Simulation summary

r2SCAN+U predicts that Mn6SbO12 [R-3, rhombohedral] has a heat of formation of -1.87 eV per atom. r²SCAN gives Zr2SiAsSe2 [Pmmm, orthorhombic] a heat of formation of -1.06 eV per atom.